Simulation summary

| Compound | Space group | Functional | Result |
|---|---|---|---|
| TiPb₉O₁₁ | P4 | r²SCAN+rVV10 and r²SCAN | maximum longitudinal piezoelectric modulus e 0.09 C/m2; maximum shear piezoelectric charge constant 2.9 pC/N; highest thickness coupling coefficient k_t² 0.2 %; maximum thickness-shear electromechanical coupling coefficient k² 0.1 %; largest effective transverse piezoelectric coefficient of a clamped film 0.02 C/m2; max. energy harvesting FoM 0.01 GPa |
| SrCaZnP2 | Cmc21 | r²SCAN | maximum longitudinal piezoelectric modulus e 1.09 C/m2; highest longitudinal piezoelectric charge constant d 27.8 pC/N; maximum shear piezoelectric charge constant 37.2 pC/N; absolute value of the hydrostatic piezoelectric charge coefficient 8.4 pC/N; highest longitudinal piezoelectric coefficient g 148 mV m/N; highest thickness coupling coefficient k_t² 11.0 % |
| CoSbS | P2₁3 | r²SCAN | maximum longitudinal piezoelectric modulus e 0.11 C/m2; highest longitudinal piezoelectric charge constant d 0.7 pC/N; maximum shear piezoelectric charge constant 1.2 pC/N; absolute value of the hydrostatic piezoelectric charge coefficient 0.0 pC/N; highest longitudinal piezoelectric coefficient g 2.9 mV m/N; highest thickness coupling coefficient k_t² 0.0 % |
| ZnMgSi₂As₄ | I4̄ | r²SCAN | maximum longitudinal piezoelectric modulus e 0.06 C/m2; highest longitudinal piezoelectric charge constant d 0.6 pC/N; maximum shear piezoelectric charge constant 1.5 pC/N; absolute value of the hydrostatic piezoelectric charge coefficient 0.0 pC/N; highest longitudinal piezoelectric coefficient g 6.0 mV m/N; highest thickness coupling coefficient k_t² 0.0 % |
| Al₂Cu₂Te₃Se | C2 | r²SCAN+rVV10 and r²SCAN | maximum longitudinal piezoelectric modulus e 0.03 C/m2; highest longitudinal piezoelectric charge constant d 0.5 pC/N; maximum shear piezoelectric charge constant 0.8 pC/N; absolute value of the hydrostatic piezoelectric charge coefficient 0.1 pC/N; highest longitudinal piezoelectric coefficient g 5.4 mV m/N; highest thickness coupling coefficient k_t² 0.0 % |
| WMg₂SrN₄ | Pmn2₁ | r²SCAN | maximum longitudinal piezoelectric modulus e 0.78 C/m2; highest longitudinal piezoelectric charge constant d 7.4 pC/N; maximum shear piezoelectric charge constant 16.4 pC/N; absolute value of the hydrostatic piezoelectric charge coefficient 1.7 pC/N; highest longitudinal piezoelectric coefficient g 74.7 mV m/N; highest thickness coupling coefficient k_t² 3.7 % |
| BeCd₃S₄ | P4̄3m | r²SCAN | maximum longitudinal piezoelectric modulus e 0.25 C/m2; highest longitudinal piezoelectric charge constant d 3.8 pC/N; maximum shear piezoelectric charge constant 6.6 pC/N; absolute value of the hydrostatic piezoelectric charge coefficient 0.0 pC/N; highest longitudinal piezoelectric coefficient g 47.0 mV m/N; highest thickness coupling coefficient k_t² 0.7 % |
| ZrTiMoO6 | Pc | r²SCAN+U and HSE06 | maximum longitudinal piezoelectric modulus e 1.21 C/m2; highest longitudinal piezoelectric charge constant d 2.7 pC/N; maximum shear piezoelectric charge constant 5.1 pC/N; absolute value of the hydrostatic piezoelectric charge coefficient 2.9 pC/N; highest longitudinal piezoelectric coefficient g 6.5 mV m/N; highest thickness coupling coefficient k_t² 0.8 % |
| CdMg₂SeS₂ | Cmc2₁ | r²SCAN+rVV10 and r²SCAN | maximum longitudinal piezoelectric modulus e 0.52 C/m2; highest longitudinal piezoelectric charge constant d 10.9 pC/N; maximum shear piezoelectric charge constant 15.3 pC/N; absolute value of the hydrostatic piezoelectric charge coefficient 0.5 pC/N; highest longitudinal piezoelectric coefficient g 142 mV m/N; highest thickness coupling coefficient k_t² 4.3 % |
| WYO₄ | C2 | r²SCAN+U and HSE06 | maximum longitudinal piezoelectric modulus e 1.14 C/m2; highest longitudinal piezoelectric charge constant d 6.9 pC/N; maximum shear piezoelectric charge constant 17.6 pC/N; absolute value of the hydrostatic piezoelectric charge coefficient 1.7 pC/N; highest longitudinal piezoelectric coefficient g 28.3 mV m/N; highest thickness coupling coefficient k_t² 1.9 % |
| V₅K₃O₁₄ | P31m | r²SCAN | maximum longitudinal piezoelectric modulus e 0.68 C/m2; highest longitudinal piezoelectric charge constant d 22.1 pC/N; maximum shear piezoelectric charge constant 43.2 pC/N; absolute value of the hydrostatic piezoelectric charge coefficient 16.3 pC/N; highest longitudinal piezoelectric coefficient g 326 mV m/N; highest thickness coupling coefficient k_t² 12.9 % |
| BiAlNi₂Zr₂ | I4̄2d | r²SCAN | maximum longitudinal piezoelectric modulus e 0.05 C/m2; highest longitudinal piezoelectric charge constant d 0.4 pC/N; maximum shear piezoelectric charge constant 0.9 pC/N; absolute value of the hydrostatic piezoelectric charge coefficient 0.0 pC/N; highest longitudinal piezoelectric coefficient g 1.6 mV m/N; highest thickness coupling coefficient k_t² 0.0 % |
| Be₄TeO₇ | F4̄3m | r²SCAN | maximum longitudinal piezoelectric modulus e 0.00 C/m2; highest longitudinal piezoelectric charge constant d 0.0 pC/N; maximum shear piezoelectric charge constant 0.0 pC/N; absolute value of the hydrostatic piezoelectric charge coefficient 0.0 pC/N; highest longitudinal piezoelectric coefficient g 0.1 mV m/N; highest thickness coupling coefficient k_t² 0.0 % |